Calculated properties

When ReCa4N5 (No. 79) is calculated with DFT (r2SCAN), the hull distance is 0.0 meV per atom, the energy of cohesion is 5.02 eV/atom, the mass density is 5.00 g cm⁻³ and the formation enthalpy with spin-orbit coupling is -1.029 eV/atom.
When WTe3O12 (No. 2) is calculated with DFT (r2SCAN), the hull distance is 12 meV per atom, the energy of cohesion is 4.32 eV/atom, the mass density is 6.68 g cm⁻³ and the formation enthalpy with spin-orbit coupling is -1.248 eV/atom.
We ran DFT (r2SCAN) on Nb10CaO18 (No. 7) and found that its hull distance is 1 meV per atom, its energy of cohesion is 6.81 eV/atom and its mass density is 5.94 g cm⁻³.
We ran DFT (r2SCAN) on PbAg2SiF8 (No. 10) and found that its hull distance is 55 meV per atom, its energy of cohesion is 4.12 eV/atom, its mass density is 5.85 g cm⁻³ and its formation enthalpy with spin-orbit coupling is -2.400 eV/atom.